compound; space group; case; theory; remark; mean electron effective mass [m_e]; experiment
zinc-blende CdS; -; at a pressure of 2 GPa; PBEsol; -; 0.12; CdS (phase not stated) at ambient pressure: electron mass = 0.21 m_e (weighted average over directions)
sphalerite ZnSe; -; -1% [001] uniaxial strain; WC; -; 0.09; unstrained ZnSe (F-43m): electron mass = 0.16 m_e (298 K, density-of-states)
GaAl2NP2; P3m1; -; r²SCAN+rVV10; -; 0.22; -
NaCl-type NaBr; -; -1.5% biaxial strain in (110), no Poisson relaxation; r2SCAN; -; 0.33; -
trigonal AlGaP2; P3m1; (0001) biaxial strain, ε = -2%; PBE+D4; -; 0.29; -
rock-salt MgS; -; (001) biaxial strain, ε = -1%; PBE; -; 0.35; -
antifluorite Na2S; Fm-3m; -; PBEsol; -; 0.28; -
cubic AlSb; -; applied [001]–[110] shear of +1.8%; mBJ; doubtful; 0.33; unstrained AlSb (zincblende, F-43m): electron mass = 0.39 m_e
SrMg2N2; P-3m1; +1.6% biaxial strain in the (0001) plane, other dimensions held; PBEsol; -; 0.18; -
2H-MoSeS; -; -; HSE06 with spin-orbit coupling where it matters; -; 0.61; -
hexagonal BaAlPO3F2; P-62c; -; PBE+D4; doubtful; 5.21; -
tetragonal InAl2P2As; I-4m2; -; mBJ; doubtful; 0.38; -